r²SCAN+U+rVV10 predicts that I6Rb2W [I4/m] has a distance to the convex hull of 3 meV/atom and a crystal density of 5.13 g cm⁻³.
r²SCAN+rVV10 gives AsInSe3 [Cmc21] a volume of 24.7 Å^3/atom.
HSE predicts that Ba2Lu4O9Sr [R32] (at 10 gigapascals) has a calculated direct band gap of 4.841 eV.
r²SCAN with HSE06 band edges gives silicon on the gallium site (Si_Ga) in Ga2MgN4Si [I-42m] (growth conditions most conducive to defect formation) a defect formation energy with E_F halfway between the VBM and CBM of -0.27 eV.
r²SCAN gives AgAsCa2Ge2O12Sc2 [I41/acd] (temperature: 300) a c-axis phonon thermal conductivity κ_ph at T = 300 K (Boltzmann transport equation, r²SCAN meta-GGA) of 2.68 W m-1 K-1.
r²SCAN+rVV10 with HSE06 band edges gives a film of FeCo(110) (Pm-3m) on MoS2(0001) (R3m) (remark: this method failed a lab check: a barrier's change between two metals on one substrate) an n-SBH of 0.59 eV and a p-SBH of 0.82 eV.
r²SCAN+rVV10 gives C3H4LiN7O [P-1] a mean Li on-site force constant of 80 N/m, a mean C on-site force constant of 869 N/m, a mean O on-site force constant of 510 N/m, a mean N on-site force constant of 633 N/m and a mean H on-site force constant of 230 N/m.
HSE gives B2Ba2Fe2MgO18P4 [P1] a size of the largest magnetic moment inside any iron atomic sphere of 3.44 μB.
r²SCAN predicts that BaS14Sc12 [P4/mmm] has a ΔE_f of -2.15 eV/atom.
r²SCAN predicts that Co2GaIr2Ti2Zn [P-4m2] has a density of states at the Fermi level with spin-orbit coupling of 0.31 per eV per atom.
r²SCAN predicts that SmRu2Ge2 [I4/mmm] has a V_zz(Ru) of 4.41 ×10²¹ V/m², a (V_xx − V_yy)/V_zz at the Ru site of 0.00, an absolute value of the nuclear quadrupole coupling constant of ruthenium of 49.1 MHz, a highest pure quadrupole resonance frequency of ruthenium of 14.7 MHz, a V_zz(Ge) of 7.60 ×10²¹ V/m² and a (V_xx − V_yy)/V_zz at the Ge site of 0.00.
r²SCAN predicts that BaPt(BO3)2 [R-3] has a shear elastic modulus of 40 GPa and an elastic modulus (E) of 108 GPa.
BEEF-vdW gives B2 titanium monoaluminide a volume of 16.1 Å^3/atom.
r²SCAN+rVV10 predicts that C14H18N2O3S [P-1] has a distance to the convex hull of 151 meV/atom, an E_coh of 4.75 eV/atom and a crystal density of 1.38 g cm⁻³.
r²SCAN+rVV10 gives Cl4In3Li [Pmn21] a distance to the convex hull of 41 meV/atom, an E_coh of 3.10 eV/atom and a crystal density of 3.90 g cm⁻³.
r²SCAN with spin–orbit coupling predicts that Co2CrTi3 [Cmmm] has a magnetization due to electron spin of 0.31 T.
HSE gives cadmium on the sulfur site (Cd_S) in CdMg2S3 [Fdd2] (on the 16b lattice site at 0.0, 0.25, 0.37) (remark: further charges may be stable) a double donor level (2+/1+) above E_v of 2.41 eV, a double donor level (2+/1+) below E_c of 1.17 eV, a donor level (1+/0) above E_v of 2.68 eV and a donor level (1+/0) below E_c of 0.89 eV.
r²SCAN gives B2Pt6Sr [P6/mmm] a V_zz(Sr) of 8.41 ×10²¹ V/m², a (V_xx − V_yy)/V_zz at the Sr site of 0.00, an absolute value of the nuclear quadrupole coupling constant of strontium of 62.0 MHz, a highest pure quadrupole resonance frequency of strontium of 10.3 MHz and a (V_xx − V_yy)/V_zz at the B site of 0.00.
r²SCAN predicts that CuIn3Pt2Sc3 [P-62m] has a 3d-projected electron count per Sc site in the occupied bands of 1.8, a centre of gravity of the occupied Sc 3d states with respect to the Fermi energy of -2.19 eV, a 5d-projected electron count per Pt site in the occupied bands of 9.0, a centre of gravity of the occupied Pt 5d states with respect to the Fermi energy of -3.51 eV, a 3d-projected electron count per Cu site in the occupied bands of 9.7 and a centre of gravity of the occupied Cu 3d states with respect to the Fermi energy of -3.57 eV.
Meep, on r²SCAN with the gap of HSE06 predicts that Ge4MoN14Th4Ti [Cm] has a metalens zone efficiency at 532 nm of 68 %.
r²SCAN with spin–orbit coupling gives valence-band holes in ordered MgTe0.75S0.25 [Pmn21] a thermoelectric power at 600 K and a carrier density of 1e+18 cm⁻³ of 693 μV/K, a thermoelectric power at 600 K and a carrier density of 1e+19 cm⁻³ of 495 μV/K, a thermoelectric power at 600 K and a carrier density of 1e+20 cm⁻³ of 301 μV/K and a thermoelectric power at 600 K and a carrier density of 1e+21 cm⁻³ of 126 μV/K.
r²SCAN predicts that Ga2LaNi2 [I4/mmm] has a V_zz(La) of 9.03 ×10²¹ V/m², a (V_xx − V_yy)/V_zz at the La site of 0.00, an absolute value of the nuclear quadrupole coupling constant of lanthanum of 45.0 MHz, a highest pure quadrupole resonance frequency of lanthanum of 9.64 MHz, a V_zz(Ni) of -1.78 ×10²¹ V/m² and a (V_xx − V_yy)/V_zz at the Ni site of 0.00.
SCAN predicts that barium aluminum tantalate [Fm-3m] (remark: doubtful: it includes the strain energy of another functional's geometry) has a ΔE_f of -3.36 eV/atom.
r²SCAN+U gives CdO6PuSr2 [P21/c] a distance to the convex hull of 12 meV/atom and a crystal density of 7.06 g cm⁻³.